Compound, Symmetry, Functional, Theoretical min. direct gap [eV], Theoretical electronic band gap Eg with SOC included [eV]
BiMnF₅, #15, DFT-HSE06, 4.21, 3.65